DFT results

Ca6Ni3Pd2Rh in Immm by DFT-LDA → unit cell volume 441.0 Å³, number of atoms in the cell 24, volume per atom 18.37 Å³
monogermane in Imm2 by r2SCAN+rVV10 → unit cell volume (10 atoms) 112.3 Å³
YAlO3 in Pnma by r2SCAN meta-GGA → unit cell volume (Z = 4) 203.4 Å³
Mg2Sb3As in C2 by HSE06 hybrid DFT → unit cell volume 349.6 Å³, number of formula units Z 2
In3BN4 in Imm2 by GGA-PBEsol → unit cell volume (16 atoms) 212.5 Å³
LiAsSe2 in R-3m by r2SCAN+rVV10 → unit cell volume (hexagonal axes, Z = 3) 242.6 Å³, volume per atom 20.22 Å³
Pb5SSe4 in Immm by SevenNet-l3i5 (machine-learned potential) → unit cell volume 589.5 Å³, number of formula units Z 2, volume per atom 29.47 Å³
magnesium hexafluorostannate in P4/mmm by r2SCAN meta-GGA → unit cell volume 128.3 Å³, number of formula units Z 1
TiMoAl2Si2 in Amm2 by r2SCAN meta-GGA → unit cell volume 175.0 Å³, number of atoms in the cell 12
MoNiAl in P-6m2 by r2SCAN meta-GGA (remark: doubtful) → unit cell volume (Z = 1) 40.74 Å³, volume per atom 13.58 Å³
MgO in Fm-3m by BEEF-vdW → unit cell volume (8 atoms) 77.42 Å³
iron(II) diphosphate in C2/m by DFT-LDA → unit cell volume (Z = 2) 230.3 Å³
WTi2TaC4 in R3m by GGA-PBEsol → unit cell volume (hexagonal axes) 245.9 Å³, number of formula units Z 3
Ta3AlC2 MAX phase by GGA-PBE → unit cell volume (12 atoms) 158.9 Å³
RbScCuN2 in P-4m2 by DFT-LDA → unit cell volume 88.08 Å³, number of formula units Z 1
Cd2HgSe2Te in Cm by r2SCAN+D3(BJ)-ATM → unit cell volume (12 atoms) 367.9 Å³
ordered BaSn0.5Ge0.5O3 in P212121 by r2SCAN meta-GGA → unit cell volume (40 atoms) 640.8 Å³
VWRhPt in Pmmm by r2SCAN meta-GGA → unit cell volume (Z = 1) 57.17 Å³, volume per atom 14.29 Å³
TaNb5C6 in R32 by PET-OMat-S (machine-learned potential) → unit cell volume (hexagonal axes) 482.0 Å³, number of atoms in the cell 36, volume per atom 13.39 Å³
MgHfN2 in P3m1 by r2SCAN meta-GGA → unit cell volume 49.69 Å³, number of formula units Z 1, volume per atom 12.42 Å³
cubic boron monoarsenide by DFT-LDA → unit cell volume 106.4 Å³, number of formula units Z 4, volume per atom 13.30 Å³
anti-NiAs-type niobium(III) nitride by GGA-PBE → unit cell volume 42.96 Å³, number of atoms in the cell 4, volume per atom 10.74 Å³
MgNi2P2 in Fmmm by HSE12 → unit cell volume 259.4 Å³, number of atoms in the cell 20
Ga2PbTe4 in C2/m by GGA-PBEsol → unit cell volume 450.6 Å³, number of formula units Z 2